Task: estimate the HISS result for a (001) slab of K<sub>2</sub>VBr<sub>6</sub> (space group C2/m) (11.8 Å thick layer).
Answer: theoretical band gap E<sub>g</sub> 2.46 eV

Q: What does r²SCAN give for VRu3 (space group Pm-3m)?
A: The volume per atom is 13.4 Å^3/atom.

Q: What does r²SCAN+rVV10 give for RePOCl8 (space group Pnma)?
A: The energy above hull (E<sub>hull</sub>) is 0.0 meV/atom, the cohesive energy of the solid is 3.33 eV atom⁻¹, the ρ<sub>calc</sub> is 3.16 g/cm3 and the energy of formation including the spin-orbit interaction is -1.062 eV atom⁻¹.

Task: estimate the r²SCAN+rVV10 result for AsF3 (space group Pna21).
Answer: EFG V<sub>zz</sub> (As) -27.5 ×10²¹ V/m², EFG asymmetry parameter η at the As site 0.05, As quadrupolar coupling magnitude 206 MHz and highest NQR transition frequency for As 103 MHz

Q: What does PBEsol give for Sr<sub>6</sub>Bi<sub>3</sub>IBr<sub>2</sub> (space group C2/m)?
A: The volume per atom is 37.4 Å^3/atom.

Q: What does r²SCAN give for CaPtGeSi<sub>2</sub> (space group I4mm)?
A: The volume per atom is 18.4 Å^3/atom.

Task: estimate the Meep, on r²SCAN result for BaRh2Ge2 (space group I4/mmm).
Answer: WGP extinction ratio at 365 nm 23.3 dB and TM transmittance of the wire-grid polarizer at 365 nm 65 %

Task: estimate the r²SCAN+rVV10 result for C<sub>8</sub>H<sub>24</sub>Br<sub>3</sub>N<sub>4</sub>O<sub>4</sub>Pd (space group C2).
Answer: magnetic moment per atom 0.00 Bohr magnetons per atom